Simulation summary

Formula & Space group & Case & Method & Remark & Result \\
\hline
trigonal BiO₆RhTe & P3̄1c & - & r²SCAN & - & volume 13.1 Å3/atom \\
orthorhombic NbRh₃Zn₂ & Cmmm & - & r²SCAN & - & imaginary part of the interband dielectric function at 3 eV 26; imaginary part of the interband dielectric function at 5 eV 9.8 \\
monoclinic Cs₂STe₂V & C2/m & - & r²SCAN+rVV10 & - & E_f -1.11 eV per atom \\
tetragonal InNb₂Rh₂Sb & I4̄2d & - & r²SCAN & - & effective hole mass parallel to the ab plane 0.28 mₑ; hole mass parallel to the c-axis 1.5 mₑ \\
tetragonal Ag₄La₅Mg₄ & I4/m & - & r²SCAN & - & real part ε_1 of the complex permittivity for 633 nm light -9.1; imaginary dielectric function ε_2(633 nm) 17 \\
orthorhombic Ag₂Ga₃La₃ & Cmcm & - & r²SCAN & - & CIELAB lightness L* 79; CIELAB red-green coordinate a* -2; b* (CIELAB color) 4; CIELAB chroma 5 \\
orthorhombic Al₅GaZn₆ & Cmmm & - & r²SCAN & - & volume 15.4 Å3/atom \\
monoclinic Bi₂Hg & C2/c & - & r²SCAN+rVV10 & - & ħω_p (intraband, unscreened) 8.40 eV; smallest principal Drude plasma energy ħω_p 8.07 eV; lowest plasmon energy 11.53 eV; localized surface plasmon resonance quality factor −ε_1/ε_2 at 633 nm 2.5; solar absorptance of an opaque sample 14 %; VLT (10 nm film) 30 % \\
half-Heusler NbRuSb & F4̄3m & - & r²SCAN & - & electron density-of-states effective mass 0.67 mₑ; effective DOS N_c (T = 300 K) 1.4e+19 cm⁻³; gap to the next-higher conduction band 1.18 eV; effective mass (holes) 0.69 mₑ; density of states effective mass of holes 2.8 mₑ; effective density of states in the valence band at 300 K 1.2e+20 cm⁻³ \\
rhombohedral AuFO & R3̄ & O monovacancy (V_O), equilibrated with the crystal's decomposition phases & r²SCAN with HSE06 band edges & further charges may be stable & formation energy (E_F = E_g/2) 1.56 eV \\
tetragonal Ag₂AuBaZn & I4mm & - & PBEsol & - & (ρλ)_ab 16.67 10⁻¹⁶ Ω m²; product of resistivity and electron mean free path along the c direction 14.01 10⁻¹⁶ Ω m²; Poisson's ratio from the Hill-averaged bulk and shear moduli 0.377; longitudinal sound velocity v_l (polycrystalline) 3.073 km/s; transverse sound velocity v_t of the polycrystalline aggregate 1.364 km/s; θ_D^el 162.3 K \\
orthorhombic Ca₅GeLaN₂Sb & Pmmm & (120) facet & r²SCAN & - & surface energy per unit area 1.09 J/m² \\
cubic BaK₄O₁₂U₃ & Im3̄m & p-type conduction & r²SCAN+SOC & - & S (600 K, doping 1e+18 cm⁻³) 671 uV/K; S (600 K, doping 1e+19 cm⁻³) 473 uV/K; S (600 K, doping 1e+20 cm⁻³) 278 uV/K; S (600 K, doping 1e+21 cm⁻³) 105 uV/K \\
Fe2F5·2H2O & C2/c & - & r²SCAN+U & - & stiffness coefficient c46 3.5 GPa \\
Pnma LaCrO3(110) on P42/mnm TiO2(101) & - & - & r²SCAN+rVV10 with HSE06 band edges & - & valence band offset E_v(film) − E_v(substrate) 0.261 eV; conduction band offset E_c(film) − E_c(substrate) 1.29 eV \\
trigonal AgAlF₆Ni & P3̄1c & - & r²SCAN+U & - & stiffness coefficient c11 127 GPa; stiffness coefficient c12 70.4 GPa; stiffness coefficient c13 44.2 GPa; stiffness coefficient c33 58.3 GPa; stiffness coefficient c44 16.0 GPa; stiffness coefficient c15 5.8 GPa \\